Simulation summary

We ran r²SCAN on KCrH<sub>3</sub> [P6<sub>3</sub>/mmc] and found that its mass density is 2.06 g/cm^3, its energy above the convex hull of competing phases is 65 meV per atom, its E<sub>coh</sub> is 2.42 eV/atom and its DOS at E<sub>F</sub> is 0.10 per eV per atom.
We ran r²SCAN on Y4PtTe3 [Pm-3m] and found that its mass density is 6.89 g/cm^3, its energy above the convex hull of competing phases is 190 meV per atom, its E<sub>coh</sub> is 4.99 eV/atom and its DOS at E<sub>F</sub> is 0.71 per eV per atom.
When Na<sub>3</sub>CuC<sub>4</sub> [R32] is calculated with r²SCAN, the mass density is 2.18 g/cm^3, the energy above the convex hull of competing phases is 249 meV per atom and the E<sub>coh</sub> is 4.45 eV/atom.
As measured, MgIn2S4 (spinel, Fd-3m) has a density of 4.132 g/cm³ (X-ray density). When MgIn2S4 [I-4] is calculated with r²SCAN, the mass density is 3.55 g/cm^3, the energy above the convex hull of competing phases is 40 meV per atom and the E<sub>coh</sub> is 3.62 eV/atom.
When RbTlBr<sub>3</sub> [P2<sub>1</sub>/c] is calculated with r2SCAN+rVV10, the mass density is 4.88 g/cm^3, the energy above the convex hull of competing phases is 12 meV per atom and the E<sub>coh</sub> is 2.77 eV/atom.
Experiment gives LaMnO3 (Pnma) a density of 6.6 g/cm³ (298 K, from lattice constants). When LaMnO<sub>3</sub> [Imma] is calculated with r2SCAN+U, the mass density is 6.64 g/cm^3 and the DOS at E<sub>F</sub> is 0.04 per eV per atom.
We ran r2SCAN+rVV10 on LiBaMn<sub>3</sub>N<sub>3</sub> [P4/nmm] and found that its mass density is 5.72 g/cm^3 and its E<sub>coh</sub> is 4.25 eV/atom.
When Tl<sub>2</sub>Fe<sub>2</sub>Mo<sub>2</sub>O<sub>13</sub> [P312] is calculated with r²SCAN, the mass density is 5.40 g/cm^3, the energy above the convex hull of competing phases is 45 meV per atom and the E<sub>coh</sub> is 4.73 eV/atom.
When MgRhIn [Pmmm] is calculated with r²SCAN, the mass density is 6.62 g/cm^3, the energy above the convex hull of competing phases is -32 meV per atom, the E<sub>coh</sub> is 3.67 eV/atom and the DOS at E<sub>F</sub> is 0.32 per eV per atom.
We ran r²SCAN on La<sub>4</sub>In<sub>3</sub>Te [Pm-3m] and found that its mass density is 5.98 g/cm^3, its E<sub>coh</sub> is 3.87 eV/atom and its DOS at E<sub>F</sub> is 1.11 per eV per atom.
When NiPtGa2 [Fm-3m] is calculated with r²SCAN, the mass density is 12.07 g/cm^3, the energy above the convex hull of competing phases is 135 meV per atom, the E<sub>coh</sub> is 4.42 eV/atom and the DOS at E<sub>F</sub> is 0.43 per eV per atom.
When CeIr2B2 [I4/mmm] is calculated with r²SCAN, the mass density is 12.12 g/cm^3, the energy above the convex hull of competing phases is 78 meV per atom, the E<sub>coh</sub> is 6.87 eV/atom and the DOS at E<sub>F</sub> is 0.53 per eV per atom.